formula; space group; system; theory; remark; result; measured
alpha-AgNpO5Se; -; -; r²SCAN+U; -; total magnetic moment per atom 0.00 μB/atom; -
tetragonal CoGaRhS4; P4122; -; DFT (r2SCAN); -; total magnetic moment per atom 0.14 μB/atom; -
La4GeS3; I4/mmm; -; linear response in r²SCAN; -; r2SCAN e-ph coupling parameter λ (incl. SOC correction, if any) 0.27; -
Ga3AlSb4; P-43m; -; r²SCAN + SOC; -; "ΔSO 0.69 eV; spin splitting of the valence band 0.00 meV; spin-orbit split-off energy of the conduction band 0.014 eV; spin splitting of the conduction band 0.00 meV"; -
tetragonal Be2CaN2; I4/mcm; -; DFT (r2SCAN); -; formation energy from the elements -1.25 eV atom⁻¹; -
tetragonal PtRuSi2Y; I-4m2; -; DFT (r2SCAN); -; "electric field gradient (EFG) Vzz at yttrium nuclei -3.15 ×10²¹ V/m²; EFG asymmetry parameter η at the Y site 0.00; electric field gradient (EFG) Vzz at ruthenium nuclei -3.51 ×10²¹ V/m²; EFG asymmetry parameter η at the Ru site 0.00; magnitude of e²qQ/h at the Ru site 39.0 MHz; maximum ruthenium nuclear quadrupole resonance (NQR) frequency 11.7 MHz"; -
hexagonal Cl3H2Sc; P63/mmc; -; r²SCAN+rVV10 shifted to the HSE06 gap; -; "refractive index perpendicular to the c axis at 589 nm 1.70; RI at 589 nm (along c) 1.82"; -
hexagonal H3O3Pr; -; -; DFT (r2SCAN); -; "electron DOS mass mde 0.59 m0; effective density of states in the conduction band at 300 K 1.1e+19 cm^-3; gap to the next-higher conduction band 1.54 eV; effective mass of a hole (m*h) 1.4 m0; hole density-of-states effective mass 1.5 m0; 300 K effective density of valence-band states NV 4.8e+19 cm^-3"; -
rhombohedral Ir2La3Rh7; R-3m; -; DFT (r2SCAN); -; "unscreened Drude ħω_p 3.29 eV; minimum Drude plasma frequency over polarization directions 3.00 eV; position of the lowest plasmon resonance 10.32 eV; Q_LSP (−ε′/ε″) at 633 nm 0.33; solar absorptance of an opaque sample 35 %; light transmittance τv of a 10 nm layer 17 %"; -
Cs3Pb2CeSe6; C2/m; -; r²SCAN+rVV10; -; "occupation n_5p per Cs atom 6.0; mean energy of the filled cesium 5p states measured from the Fermi level -8.39 eV; occupation n_6s per Pb atom 1.9; mean energy of the filled lead 6s states measured from the Fermi level -6.85 eV; occupation n_6p per Pb atom 1.6; occupation n_5d per Ce atom 2.1"; -
monoclinic C3Mo2Sc2; C2/m; -; DFT (r2SCAN); -; "CIELAB lightness 75; CIELAB a* -1; b* coordinate in CIELAB colour space 3; C*ab 3"; -
MnGa2Se2S2; C2; -; DFT (r2SCAN); -; elastic constant C46 -0.1 GPa; -
trigonal F6HfNa2; P-31m; -; DFT (r2SCAN); -; incompressibility 49 GPa; -
monoclinic La8PdSn2; C2/m; -; DFT (r2SCAN); -; computed band gap 0.00 eV; -
α-AsBiO4; -; (011) surface, O termination above O and BiAs, from the bulk band edges; DFT (r2SCAN); -; E_vac − E_VBM 7.93 eV; -
tetragonal CaGa5La4; P4/mmm; -; DFT (r2SCAN); metallic, and in good metals electrons carry most of the heat; "ratio of bulk modulus to shear modulus 1.98; longitudinal acoustic velocity 3.83 km s⁻¹; transverse elastic wave velocity vt 2.11 km s⁻¹; average elastic wave velocity vm 2.35 km s⁻¹; θD 235 K; lower limit of lattice thermal conductivity 0.51 W/m-K"; -
Ba2MgP2; Cmc21; -; r²SCAN and r²SCAN+rVV10; signs depend on the cell's orientation; "r33^ion -2.75 pm/V; r42^ion 1.74 pm/V; r23^ion 1.67 pm/V; r13^ion 0.80 pm/V; r51^ion 0.58 pm/V"; -
orthorhombic CuN6O12PbTl2; Fmmm; -; r²SCAN shifted to the HSE06 gap; -; "refractive index na at 589 nm 2.09; RI at 589 nm (along b) 2.11; RI at 589 nm (along c) 1.92"; -
orthorhombic Ge2SeTe; Pmc21; -; r²SCAN + SOC; The undoped crystal's own electrons and holes change the coefficient by 10 μV/K or more up to 10¹⁹ per cm³ at 600 K and up to 10²⁰ at 900 K, and the second set's often at heavier doping and lower temperature too. Those values hang on the gap, and on giving electrons and holes the same relaxation time. r2SCAN usually makes a gap too narrow. HSE06 gives these bands a gap of 0.36 eV; "intrinsic electrical conductivity in the a direction divided by the relaxation time at 300 K 0.024 ×10¹⁸ per Ω m s; intrinsic electrical conductivity in the a direction divided by the relaxation time at 600 K 1.2 ×10¹⁸ per Ω m s; intrinsic electrical conductivity in the a direction divided by the relaxation time at 900 K 5.4 ×10¹⁸ per Ω m s; ratio of b-axis electrical conductivity to relaxation time at 300 K without doping 0.021 ×10¹⁸ per Ω m s; ratio of b-axis electrical conductivity to relaxation time at 600 K without doping 0.88 ×10¹⁸ per Ω m s; ratio of b-axis electrical conductivity to relaxation time at 900 K without doping 4.3 ×10¹⁸ per Ω m s"; -
MgO3Si post-perovskite; -; -; HSE12s; -; computed lowest direct band-gap energy E_dir 7.609 eV; MgO3Si (enstatite, Pbca): band gap 8.8 eV (300 K, normal-incidence specular reflectance)
Fr5CuO2Po; P4/mmm; -; DFT (PBEsol); -; frequency of the lowest Γ-point optical mode (negative values denote imaginary frequencies) 25.76 cm-1; -
RuAl(100) on Ca4Al6O13(100); -; -; r²SCAN+rVV10; -; "shortest interatomic distance across the interface 2.03 angstrom; interface dipole barrier 1.86 eV"; -
tetragonal AlPt3; I4/mcm; Mo_Al, 1 out of 8; DFT (PBEsol); -; ΔE_sub 1.55 eV; -
monoclinic AuNbPd2; Pm; -; DFT (r2SCAN); -; "CIELAB lightness 80; CIELAB a* 0.00; b* coordinate in CIELAB colour space 2; C*ab 2"; -
rhombohedral Mg; R-3m; -; DFT (r2SCAN); -; "spectral width of the hyperbolic regime 0.00 eV; mean imaginary dielectric constant ε₂ due to interband transitions at wavelengths of 800 to 2500 nm 70"; -
tetragonal Co2PtRh; P4/mmm; (001) surface, RhPt termination above 2 Co and, on the other side, 2 Co termination above RhPt; DFT (r2SCAN); -; "mean surface energy γ 2.30 J/m^2; average isotropic surface stress (positive = tensile) 1.5 N/m"; -
K2SrOsO6; I4/m; -; hybrid DFT (HSE06); -; "computed smallest direct gap 2.20 eV; computed band gap including spin-orbit coupling 2.16 eV; computed smallest direct gap including spin–orbit coupling (SOC) 2.16 eV"; -
rhombohedral InMg2Y2; R-3m; -; DFT (r2SCAN); -; volume per atom 26.9 Å³ per atom; -
orthorhombic HgMgS5Zn3; Imm2; at the lattice parameters of MgHgZn3Se5; DFT (r2SCAN); -; hole effective mass (harmonic mean over directions) 0.516 m0; -
orthorhombic B2Ru; -; +1% equibiaxial strain in (100), other strain components zero; r²SCAN+SOC; -; "density of states within about 0.2 eV of the Fermi energy 0.188 states/eV per atom; total energy per atom referenced to zero strain 4.237 meV per atom; average in-plane stress (tensile positive) 7.494 GPa"; -
cubic LiLuNiSn; F-43m; -2% equibiaxial strain in (001); DFT (r2SCAN); -; frequency of the lowest Γ-point optical mode (negative values denote imaginary frequencies) 142.1 cm-1; -
monoclinic Ca2O6PdSn; P21/c; -; hybrid DFT (HSE06); -; "computed smallest direct gap 2.50 eV; computed band gap including spin-orbit coupling 2.47 eV; computed smallest direct gap including spin–orbit coupling (SOC) 2.47 eV"; -